1. Sc4ON3 (Pm-3m): r²SCAN λ at the reflectance dip 630 nm, dip reflectance 2 %
2. Co4Rh5Pt (Amm2): r²SCAN elastic shear modulus 105 GPa, Young's modulus of elasticity 274 GPa
3. Y3AlO6 (yttrium aluminum oxide) (R-3), T/K = 600: r²SCAN median phonon mean free path for heat conduction 27 nm, v_median of heat-carrying phonons 3.5 km/s, median τ of heat-carrying phonons 6.9 ps
4. Ibam Ba2ZnBi2(010)/Fm-3m PbTe(100) interface: r2SCAN+rVV10 work of separation W_sep 0.61 J m⁻², shortest distance across the interface 3.28 Å
5. Zn5S2Se2Te (R3m): DFT-LDA computed minimum direct energy gap 0.215 eV
6. Sr-Rh-Zn compound Sr4Rh3Zn (Pmm2): r²SCAN density of states at the Fermi level 0.51 per eV per atom
7. ZnBeSe2 (zinc beryllium selenide) (Pmn2_1): HSEsol volume 19.4 A^3/atom
8. K2PdS2 (potassium palladium sulfide) (Immm): r²SCAN K root mean square displacement (1D RMSD) at 298 K 0.136 Å, Pd root mean square displacement (1D RMSD) at 298 K 0.095 Å, S root mean square displacement (1D RMSD) at 298 K 0.111 Å